Computed values

When Tm2FeC4 (Ibam) is calculated with r²SCAN (remark: 4f moments left out), the magnetic moment per formula unit is 0.00 μB.
When Ni3Sb (R-3m) is calculated with LDA (remark: another spin order may be lower), the total magnetic moment per formula unit is 0.77 μB.
We ran r²SCAN on V2CrGaO6 (R3) (remark: other calculations of this phase find no net moment) and found that its magnetic moment is 1.0 μB per formula unit.
We ran r²SCAN on Ta11GaSi24 (C2) and found that its magnetic moment per formula unit is 0.00 μB.
We ran r²SCAN on LaNi3Rh2 (P6/mmm) and found that its total magnetic moment is 2.95 μB per formula unit.
When Ba2ZnO2Te (P4/mbm) is calculated with r²SCAN, the total magnetic moment per formula unit is 0.00 μB.
When MoReS4 (P-6m2) is calculated with rev-vdW-DF2, the net moment is 0.29 μB/formula unit.
When Mn4CuS8 (F-43m) is calculated with HSEsol (remark: not the ground state), the magnetic moment is 13.0 μB/formula unit.
We ran r²SCAN on AmOCl (P4/nmm) and found that its net moment is 6.0 μB per formula unit.
When Ti4NiCu (P4/mmm) is calculated with r²SCAN, the net moment per formula unit is 0.00 μB.
When YCu4Au3O12 (Im-3) is calculated with r²SCAN, the magnetic moment is 0.00 μB/formula unit.
We ran HSE06+D3 on Pb4SnTeS4 (R3m) and found that its net moment per formula unit is 0.00 μB.
When BaIrGeO6 (P312) is calculated with vdW-DF-C09 (remark: other calculations of this phase find no net moment), the magnetic moment is 1.52 μB/formula unit.
When ReCl3 (P21/m) is calculated with r2SCAN+rVV10, the magnetic moment is 0.00 μB per formula unit.
When Sb2SiS5 (Cc) is calculated with r2SCAN+rVV10, the total spin moment is 0.00 μB per formula unit.
We ran HSE06 on Fe2Pd6Cu (Fmmm) and found that its total spin moment is 8.92 μB per formula unit.
We ran BEEF-vdW on VTe2 (P-3m1) (remark: other calculations of this phase find no net moment) and found that its total spin moment per formula unit is 1.20 μB.
When stranskiite (CuZn2As2O8) is calculated with PBEsol0 (remark: other calculations of this phase find no net moment), the magnetic moment is 1.00 μB/formula unit.
When Al4ZrO8 (C2/m) is calculated with HSE06, the magnetic moment is 0.00 μB per formula unit.
We ran PBE on CrFePt2Cd2 (R3m) (remark: not the ground state) and found that its total magnetic moment is 7.42 μB/formula unit.
We ran r²SCAN on Hf5Ge2N4 (R-3m) and found that its magnetic moment per formula unit is 0.00 μB.
When TcSiO4 (Cmmm) is calculated with r²SCAN, the magnetic moment per formula unit is 0.00 μB.
When YCu (I41/amd) is calculated with r²SCAN (remark: the magnetic order is undecided), the net magnetic moment is 0.09 μB per formula unit.
We ran PBEsol on LiFeO3 (R-3) and found that its net moment is 0.00 μB per formula unit.